Simulation summary

We ran r2SCAN meta-GGA on tetragonal Nb2WB2 (P4/mbm, tetragonal) and found that its volume of the conventional unit cell is 122.6 Å³, its number of formula units Z is 2 and its volume per atom is 12.26 Å³.

When hcp elemental iron is calculated with MEAM (force field), the volume of the conventional unit cell (2 atoms) is 23.52 Å³ and the volume per atom is 11.76 Å³.

We ran DFT (PBEsol) on cubic SnS2 (stannic sulfide) (Fd-3m, cubic) and found that its volume of the conventional unit cell is 1106 Å³ and its number of atoms in the cell is 48.

When orthorhombic Ga3AlAs3Sb (Amm2, orthorhombic) is calculated with r2SCAN meta-GGA, the volume of the conventional unit cell is 388.1 Å³ and the number of formula units Z is 2.

We ran r2SCAN meta-GGA on trigonal CaTcF6 (P312, trigonal) and found that its volume of the conventional unit cell is 117.6 Å³ and its number of formula units Z is 1.

We ran SG4 on monoclinic Na2ScSbSe2S2 (P2/m, monoclinic) and found that its volume of the conventional unit cell is 179.6 Å³, its number of formula units Z is 1 and its volume per atom is 22.46 Å³.

We ran DFT (PBEsol) on orthorhombic Ca2SiS4 (calcium thiosilicate) (Fddd, orthorhombic) and found that its volume of the conventional unit cell is 1323 Å³, its number of atoms in the cell is 56 and its volume per atom is 23.63 Å³.

When Sn3Si4C5Ge2 (Cm) is calculated with r2SCAN meta-GGA, the volume of the conventional unit cell is 424.5 Å³ and the number of formula units Z is 2.

When monoclinic SnGe3O8 (C2, monoclinic) is calculated with DFT (PBEsol), the volume of the conventional unit cell is 368.7 Å³ and the number of formula units Z is 2.

We ran DFT (PBEsol) on monoclinic Sr2MnZnO2S2 (Cm, monoclinic) and found that its volume of the conventional unit cell is 299.5 Å³, its number of formula units Z is 2 and its volume per atom is 18.72 Å³.

We ran HSE06+D3 on monoclinic HfTeS4 (C2/m, monoclinic) and found that its volume of the conventional unit cell is 286.6 Å³ and its number of formula units Z is 2.

When hexagonal Al2C (P6_3/mmc, hexagonal) is calculated with r2SCAN meta-GGA, the volume of the conventional unit cell is 78.74 Å³ and the number of atoms in the cell is 6.

We ran DFT (PBE) on rock-salt indium monophosphide and found that its volume of the conventional unit cell is 170.0 Å³ and its number of formula units Z is 4.

When TaCo2Ag (P4/mmm) is calculated with r2SCAN meta-GGA, the volume of the conventional unit cell is 53.17 Å³, the number of atoms in the cell is 4 and the volume per atom is 13.29 Å³.

We ran r2SCAN meta-GGA on monoclinic SrHf(AsO4)2 (C2/m, monoclinic) and found that its volume of the conventional unit cell is 356.4 Å³ and its number of formula units Z is 2.

We ran r2SCAN+rVV10 on Mg2TiN2 (P-3m1) and found that its volume of the conventional unit cell is 59.90 Å³, its number of atoms in the cell is 5 and its volume per atom is 11.98 Å³.

We ran r2SCAN meta-GGA on trigonal Ti4In2ON (P-3m1, trigonal) and found that its volume of the conventional unit cell (8 atoms) is 114.9 Å³.

We ran r2SCAN meta-GGA on La5Cu (C2/m) and found that its volume of the conventional unit cell (12 atoms) is 402.2 Å³.

We ran r2SCAN+rVV10 on NdBi (Fm-3m) and found that its volume of the conventional unit cell is 270.9 Å³, its number of formula units Z is 4 and its volume per atom is 33.86 Å³.

We ran PET-OMat-S (machine-learned potential) on orthorhombic CaIrZn2 (Cmcm, orthorhombic) and found that its volume of the conventional unit cell is 311.5 Å³ and its number of atoms in the cell is 16.

When WMoO6 (Fm-3m) is calculated with PET-OMat-S (machine-learned potential), the volume of the conventional unit cell is 451.7 Å³ and the number of formula units Z is 4.

We ran DFT (PBEsol) on monoclinic MnSbS2Br (C2/m, monoclinic) and found that its volume of the conventional unit cell (Z = 4) is 439.2 Å³ and its volume per atom is 21.96 Å³.

We ran N12 on LiNbPtZn (F-43m) and found that its volume of the conventional unit cell is 229.2 Å³, its number of formula units Z is 4 and its volume per atom is 14.33 Å³.

When Rb3K3Te2SSe3 (R3) is calculated with PET-OMat-S (machine-learned potential), the volume of the conventional unit cell (hexagonal axes) is 1460 Å³ and the number of formula units Z is 3.